Crystal	Symmetry	Theory	Remark	Energy of the cheapest swap of two unlike atoms [eV]
RbMgBO₃	P2₁3	r2SCAN	another defect is cheaper	3.68